Calculated properties

CdZnTe2 (space group P63mc) by PET-OMat-S (machine-learned potential) => conventional cell volume 263.1 Å³, number of formula units Z 2
orthorhombic Na6MgCH4I8 (space group Pmm2, no. 25) by DFT (r2SCAN) => unit cell volume 578.8 Å³, number of formula units Z 1
orthorhombic SrLu2O4 (strontium lutetium oxide) (space group Cmcm, no. 63) by PBE0 => cell volume (Z = 4) 397.0 Å³
rocksalt rubidium bromide by DFT (PBE) => cell volume 345.6 Å³, number of formula units Z 4, volume per atom 43.20 Å³